Simulation summary

Within r2SCAN, ordered V3Sb0.5P0.5 [P4222, tetragonal] is found to have a conventional cell volume of 459.2 Å³ and a number of atoms in the cell of 32.
Within r2SCAN, MgCuP [F-43m, cubic] is found to have a cell volume V of 194.8 Å³, a number of atoms in the cell of 12 and a volume per atom of 16.23 Å³.
Within r²SCAN+U, Au2AlCrO4 [R-3m] is found to have a cell volume V (hexagonal axes, 24 atoms) of 277.4 Å³.
Ti4Ru3Cu [Pmmm, orthorhombic] was studied in PET-OMat-S (machine-learned potential), where its cell volume (Z = 1) equals 116.8 Å³.
Within PBEsol, YCuSi [P63/mmc, hexagonal] is found to have a unit cell volume of 108.1 Å³, a number of atoms in the cell of 6 and a volume per atom of 18.02 Å³.
Within SevenNet-l3i5 (machine-learned potential), HfZr2NbN4 [I-4m2, tetragonal] is found to have a unit cell volume (16 atoms) of 188.7 Å³ and a volume per atom of 11.79 Å³.
disilver telluride (Ag2Te) [P212121, orthorhombic] was studied in r2SCAN, where its cell volume (12 atoms) equals 279.5 Å³ and its volume per atom equals 23.29 Å³.
Within PBE, post-perovskite NaCoF3 is found to have a unit cell volume of 235.7 Å³, a number of formula units Z of 4 and a volume per atom of 11.79 Å³.
Within r2SCAN, CaNiIn4 [Cmcm, orthorhombic] is found to have a unit-cell volume of 537.1 Å³ and a number of formula units Z of 4.
PbLaAgSeTe2 [Cmcm, orthorhombic] was studied in r²SCAN+SOC, where its unit-cell volume equals 730.7 Å³ and its number of formula units Z equals 4.
Within r2SCAN, Ca2Au4ZnAl3 [P-4m2, tetragonal] is found to have a volume of the unit cell (Z = 1) of 201.6 Å³.
Within r2SCAN, Hg3AsI3 [Pm, monoclinic] is found to have a conventional cell volume (Z = 1) of 263.2 Å³ and a volume per atom of 37.61 Å³.
Ba5SrO6 [C2/m, monoclinic] was studied in r2SCAN, where its cell volume (24 atoms) equals 494.2 Å³ and its volume per atom equals 20.59 Å³.
FeZn5 [R32, rhombohedral] was studied in PBEsol (remark: not the ground state), where its cell volume V (hexagonal axes) equals 233.6 Å³ and its number of atoms in the cell equals 18.
WMo3Ir2Pt2 [Pmm2, orthorhombic] was studied in PET-OMat-S (machine-learned potential), where its unit-cell volume (8 atoms) equals 121.4 Å³.
B2 YIr was studied in LAK, where its unit cell volume (2 atoms) equals 41.49 Å³.
ordered BaSe0.5Te0.5 [R3m, rhombohedral] was studied in r2SCAN, where its cell volume (hexagonal axes, 12 atoms) equals 482.8 Å³ and its volume per atom equals 40.23 Å³.
Within r2SCAN, MgAu4Zn3 [P4/mmm] is found to have a unit cell volume of 128.2 Å³, a number of formula units Z of 1 and a volume per atom of 16.03 Å³.
Within HSE06, Zn2GaO2N [Cmc21, orthorhombic] is found to have a unit cell volume of 283.0 Å³ and a number of atoms in the cell of 24.
In3SbS2 [Cc, monoclinic] was studied in r²SCAN+rVV10, where its cell volume (24 atoms) equals 674.9 Å³.
Y8C4Bi [C2/m, monoclinic] was studied in PBEsol, where its volume of the unit cell (Z = 2) equals 555.3 Å³.
TaPtNiCu [I-4m2, tetragonal] was studied in PBEsol, where its cell volume V (8 atoms) equals 107.4 Å³.
ZrV3C4 [Pm-3m, cubic] was studied in WC, where its unit-cell volume equals 78.91 Å³ and its number of atoms in the cell equals 8.
CuGaW2O6 [R3, rhombohedral] was studied in PBEsol, where its unit cell volume (hexagonal axes, Z = 3) equals 312.4 Å³.
Within PET-OMat-S (machine-learned potential), antiperovskite tetracobalt nitride is found to have a volume of the unit cell (Z = 1) of 51.44 Å³.
CsICl2 [R-3m] was studied in PET-OMat-S (machine-learned potential), where its volume of the conventional unit cell (hexagonal axes, Z = 3) equals 469.7 Å³ and its volume per atom equals 39.14 Å³.
TlFeS2 [C2/m, monoclinic] was studied in PBEsol (remark: not the ground state; doubtful), where its cell volume V equals 331.9 Å³ and its number of formula units Z equals 4.
Within MS-B86bl, LiKSTe4 [I-4, tetragonal] is found to have a volume of the conventional unit cell of 544.2 Å³ and a number of formula units Z of 2.
Within LDA, Ge2SbAlTe5 [P3m1, trigonal] is found to have a conventional cell volume (Z = 1) of 240.8 Å³.
Within PBE, PtPb [P63/mmc, hexagonal] is found to have a unit cell volume (Z = 2) of 92.67 Å³.
InPS2Se2 [C2, monoclinic] was studied in r2SCAN, where its unit cell volume (12 atoms) equals 323.1 Å³.
NiSi2 [Fm-3m] was studied in rSCAN, where its unit cell volume (12 atoms) equals 156.7 Å³.